{"compound": "amorphous lanthanum titanium silicon oxide (La0.6Ti0.35Si0.05O1.7)", "method": "r2SCAN+rVV10", "remark": "a learned potential made the glass; this method failed its lab check; its conductivities tend to be low", "Allen–Feldman (AF) thermal conductivity at T = 300 K [W/(m·K)]": 0.768, "Dth at 300 K [mm²/s]": 0.341}
{"compound": "amorphous Si78H16N6 at 2.285 g/cm³", "method": "r2SCAN+rVV10", "remark": "a learned potential made the glass; this method failed its lab check; its conductivities tend to be low", "Allen–Feldman (AF) thermal conductivity at T = 300 K [W/(m·K)]": 0.659, "Dth at 300 K [mm²/s]": 0.373}
{"compound": "amorphous hafnium zirconium tantalum niobium oxide (Hf0.38Zr0.24Ta0.21Nb0.17O2.19)", "method": "r2SCAN+rVV10", "remark": "a learned potential made the glass; this method failed its lab check; its conductivities tend to be low", "Allen–Feldman (AF) thermal conductivity at T = 300 K [W/(m·K)]": 0.825, "Dth at 300 K [mm²/s]": 0.339}
{"compound": "amorphous hafnium aluminum titanium zirconium oxide (Hf0.57Al0.31Ti0.06Zr0.06O1.845)", "method": "r2SCAN+rVV10", "remark": "a learned potential made the glass; this method failed its lab check; its conductivities tend to be low", "Allen–Feldman (AF) thermal conductivity at T = 300 K [W/(m·K)]": 0.862, "Dth at 300 K [mm²/s]": 0.341}
{"compound": "a-HfSiON (19.2 at.% Hf, 19.2 at.% Si, 30.8 at.% O and 30.8 at.% N)", "method": "r2SCAN+rVV10", "remark": "a learned potential made the glass; this method failed its lab check; its conductivities tend to be low", "Allen–Feldman (AF) thermal conductivity at T = 300 K [W/(m·K)]": 0.692, "Dth at 300 K [mm²/s]": 0.309}
{"compound": "a-Si-Li-O (cation ratio Si:Li = 90:10)", "method": "r2SCAN+rVV10", "remark": "a learned potential made the glass; this method failed its lab check; its conductivities tend to be low", "Allen–Feldman (AF) thermal conductivity at T = 300 K [W/(m·K)]": 0.997, "Dth at 300 K [mm²/s]": 0.571}
{"compound": "a-IZO (In:Zn = 50:50)", "method": "r2SCAN+rVV10", "remark": "a learned potential made the glass; this method failed its lab check; its conductivities tend to be low", "Allen–Feldman (AF) thermal conductivity at T = 300 K [W/(m·K)]": 0.802, "Dth at 300 K [mm²/s]": 0.306}
{"compound": "amorphous Si50La39P11 oxide", "method": "r2SCAN+rVV10", "remark": "a learned potential made the glass; this method failed its lab check; its conductivities tend to be low", "Allen–Feldman (AF) thermal conductivity at T = 300 K [W/(m·K)]": 0.582, "Dth at 300 K [mm²/s]": 0.295}
{"compound": "amorphous Ta80Hf13Sc7 oxide", "method": "r2SCAN+rVV10", "remark": "a learned potential made the glass; this method failed its lab check; its conductivities tend to be low", "Allen–Feldman (AF) thermal conductivity at T = 300 K [W/(m·K)]": 0.688, "Dth at 300 K [mm²/s]": 0.307}
{"compound": "amorphous Zr50Bi40Nb10 oxide", "method": "r2SCAN+rVV10", "remark": "a learned potential made the glass; this method failed its lab check; its conductivities tend to be low", "Allen–Feldman (AF) thermal conductivity at T = 300 K [W/(m·K)]": 0.712, "Dth at 300 K [mm²/s]": 0.314}
{"compound": "amorphous gallium silicon tungsten oxide (Ga0.5Si0.3W0.2O1.95)", "method": "r2SCAN+rVV10", "remark": "a learned potential made the glass; this method failed its lab check; its conductivities tend to be low", "Allen–Feldman (AF) thermal conductivity at T = 300 K [W/(m·K)]": 0.558, "Dth at 300 K [mm²/s]": 0.285}
{"compound": "a-Si:H (23 at.% H, mass density 2.113 g cm⁻³)", "method": "r2SCAN+rVV10", "remark": "a learned potential made the glass; this method failed its lab check; its conductivities tend to be low", "Allen–Feldman (AF) thermal conductivity at T = 300 K [W/(m·K)]": 0.580, "Dth at 300 K [mm²/s]": 0.343}